Simulation summary

CaPtSi (I41md, No. 109) by DFT-PBEsol => ρ(300 K) for 8 nm × 8 nm wire 86.6 μΩ-cm
Mg5O4F2 (P-3m1) by r2SCAN+rVV10 => ΔHf -3.22 eV atom⁻¹
C (Fd-3m, No. 227), (111) face, hydrogen-terminated film, 16.4 Å thick by DFT-r2SCAN (remark: doubtful: it includes the strain energy of another functional's geometry) => surface energy referenced to the bulk and molecular H2 -0.951 J/m2
Sr2SnTiO6 (Pmm2, No. 25) by DFT-r2SCAN (remark: doubtful) => average electron effective mass 1.08 m0